With PBE, we obtain for B20 cobalt monogermanide a unit cell volume of 99.92 Å³, a number of atoms in the cell of 8 and a volume per atom of 12.49 Å³. With LDA, we obtain for Rb2Sn2O3 [R-3m] a unit cell volume (hexagonal axes, 21 atoms) of 453.1 Å³ and a volume per atom of 21.58 Å³. With HSE06, we obtain for Hf₄AuC₂As [P6̄m2, hexagonal] a volume of the conventional unit cell of 129.1 Å³ and a number of atoms in the cell of 8. With PBEsol, we obtain for ZrCo₆Sn₄Si₂ [P6̄m2, hexagonal] a cell volume of 185.6 Å³ and a number of formula units Z of 1.